formula & space group & method & avg. Im ε$_{inter}$ for λ from 800 to 2500 nm \\
\hline
Th2Pt4BeSi3 & P-4m2 & DFT-r2SCAN & 28 \\
Ge1 Nd1 Ru1 & P4/nmm & DFT-r2SCAN & 23 \\
Bi1 Pd4 Pt2 & C2/m & DFT-r2SCAN & 66 \\
Al4 Co1 Nd1 & Pmma & DFT-r2SCAN & 32 \\
Ca2 Ge3 Ni2 & Cmcm & DFT-r2SCAN & 25 \\
Ir3 Si2 Y1 & Imma & DFT-r2SCAN & 21 \\
Hf1 In2 Mg1 & P4/mmm & DFT-r2SCAN & 36 \\
Au1 Si1 Y2 & Amm2 & DFT-r2SCAN & 22 \\